Calculated properties

r²SCAN gives CoAuSb2 (P-3m1, trigonal) a d ln μ/d ln V of the magnetic moment μ of 7.23 and a bulk modulus (K) of 96.5 GPa.
PET-OMat-S (machine-learned potential) predicts that Nb2Mo3Al (R-3m, rhombohedral) has an enthalpy of formation of -0.09 eV atom⁻¹.
r²SCAN+rVV10 predicts that Cd2Ge2As3P (C2, monoclinic) (at T = 600 K) has a phonon thermal conductivity in the a direction inside one 100 nm grain of 1.6 W m-1 K-1, a phonon thermal conductivity in the b direction inside one 100 nm grain of 1.8 W m-1 K-1 and a lattice thermal conductivity κ_L of an individual 100 nm crystallite along the c axis of 1.7 W m-1 K-1.
r²SCAN+rVV10 shifted to the HSE06 gap predicts that HfTiS4 (P2/m, monoclinic) has a calculated absorption threshold measured from the band-gap energy of 0.19 eV, an E_onset (direct absorption, α = 10/μm) of 1.86 eV, an optical absorption coefficient for vertical transitions at a wavelength of 589 nm of 19 per μm and an ideal solar conversion efficiency of a 0.5 micron thick PV cell without phonon-assisted absorption of 26.3 %.
GW (G0W0@r²SCAN) gives Cd3BeSe4 (P-43m, cubic) a calculated energy band gap of 2.38 eV.
r²SCAN+U gives Tl2CaCoF6 (R-3m, rhombohedral) a hole effective mass in the ab plane of 20 m_e.
r²SCAN predicts that the Au host with Cr solute has a concentration derivative of the stacking fault energy of 1.510 mJ/m² per at.%, a stacking-fault formation energy per unit area in the pure metal of 32.428 mJ/m² and a change in crystal volume due to one solute atom of -1.856 Å^3.
r²SCAN gives a (10-16)-oriented surface of LiPd2Ga (P63/mmc, hexagonal) a surface energy γ of 0.99 J m-2.
r²SCAN+rVV10 with HSE06 band edges gives N_Se in Cu2CdSnTeSe3 (Cm, monoclinic) (Wyck. 2a, frac. coords. 0.88 0 0.77, most defect-favoring growth limit) a formation energy (E_F = E_g/2) of 2.82 eV.
r²SCAN predicts that the (130) surface of ScPdZn (Cmcm) has a work function φ of 3.77 eV.
r²SCAN predicts that Sr3Pd2Pt7 (R-3m, rhombohedral) has a bulk modulus B of 143 GPa.
GW (G0W0@r²SCAN) predicts that cesium sodium yttrium chloride (Cs2NaYCl6) (Fm-3m, cubic) has a calculated lowest direct band-gap energy E_dir of 8.202 eV.
r²SCAN gives a (11-20)-oriented surface of CaMn6GaGe5 (P-6m2, hexagonal) a surface energy γ of 1.17 J m-2.
r²SCAN+rVV10 gives NaNdSe2 (R-3m, rhombohedral) (remark: 4f levels left out) an energy above the convex hull of 0.0 meV per atom and a density ρ of 5.02 g/cm³.
r²SCAN+U shifted to the HSE06 gap gives K2Mn3V2O8(CO3) (P63/m, hexagonal) an E_onset (direct absorption, α = 1/μm) of 3.35 eV, a calculated absorption threshold measured from the band-gap energy of 0.01 eV, an E_onset (direct absorption, α = 10/μm) of 3.74 eV, an optical absorption coefficient for vertical transitions at a wavelength of 589 nm of 0.00 per μm and an ideal solar conversion efficiency of a 0.5 micron thick PV cell without phonon-assisted absorption of 2.0 %.
HISS gives Cs2SnHgBr6 (R-3, rhombohedral) ((0001) plane strained biaxially by +2.4%) a calculated energy band gap of 1.20 eV.
r²SCAN predicts that Y2RhAl8 (P4/mmm, tetragonal) has an a-axis lattice constant of 4.262 Å and a c of 11.15 Å.
r²SCAN gives Ca3RuO6 (R-3, rhombohedral) an average Bader volume of Ca of 12.0 Å^3, an average Bader volume of Ru of 9.4 Å^3 and an average Bader volume of O of 15.2 Å^3.
HSE predicts that Ba_Cs in cesium hexafluorozirconate (Cs2ZrF6) (P-3m1, trigonal) (remark: further charges may be stable) has a (+/0) donor level above the valence band of 8.38 eV and a (+/0) donor level below the conduction band of 0.84 eV.
r²SCAN+rVV10 predicts that amorphous Si83B17 oxynitride with 26% N (remark: a learned potential made the glass) has a longitudinal speed of sound of 7.22 km/s and a shear wave velocity of 4.13 km/s.
r²SCAN predicts that Hf4CoSi (I422, tetragonal) has a DOS at the Fermi level of 0.65 per eV per atom.
r²SCAN gives Ba6PdAgAu2 (R3, rhombohedral) (remark: metallic, and in good metals electrons carry most of the heat) a Pugh's ratio B/G of 2.20, a v_l of 2.35 km/s, a transverse sound velocity of 1.25 km/s, an average sound velocity of 1.40 km/s, a characteristic Debye temperature Θ of 118 K and a minimum lattice thermal conductivity of 0.22 W m-1 K-1.
r²SCAN predicts that Mg3Cu4P4 (Immm) has an average Bader volume of Mg of 5.8 Å^3, an average Bader volume of Cu of 12.8 Å^3 and an average Bader volume of P of 22.9 Å^3.
HISS+SOC predicts that Ba2ZnCd3Al2Si2 (C2, monoclinic) has a calculated energy band gap of 0.00 eV.
r²SCAN gives Pt3AgZn6 (P21/m, monoclinic) a ρλ along the worst axis of 19.7 ×10⁻¹⁶ Ω m².
GGA-PBEsol gives Pd_Si (9-fold site) in pentatantalum trisilicide (Ta5Si3) (Fmmm, orthorhombic) (1 of 12 replaced) a substitution energy of 1.57 eV.
r²SCAN gives Ti2CoCuAl4 (R-3m, rhombohedral) ((11-20) plane strained biaxially by +1%) a volume per atom of 14.1 Å³ per atom.
r²SCAN predicts that Y6Ru2Ag (Immm) has an enthalpy of formation of -0.28 eV atom⁻¹.
PET-OMAD-S (machine-learned potential) predicts that Ti_Hf in HfNiAl5 (P4/mmm, tetragonal) (1 of 4 replaced) has a substitution energy of 0.03 eV.
HSE12s gives CsLaS2 (P63/mmc) a calculated lowest direct band-gap energy E_dir of 3.558 eV.
r²SCAN shifted to the HSE06 gap gives potassium metagallate (KGaO2) (Pbca, orthorhombic) an E_onset (direct absorption, α = 1/μm) of 5.01 eV, a calculated absorption threshold measured from the band-gap energy of 0.03 eV, an E_onset (direct absorption, α = 10/μm) of 5.52 eV, an optical absorption coefficient for vertical transitions at a wavelength of 589 nm of 0.00 per μm and an ideal solar conversion efficiency of a 0.5 micron thick PV cell without phonon-assisted absorption of 0.0 %.
GGA-PBEsol predicts that P_i^0 in In5GaP5As (Pmm2, orthorhombic) (24-atom simulation cell, with respect to the elemental phases) (remark: doubtful) has an E_form of 2.48 eV.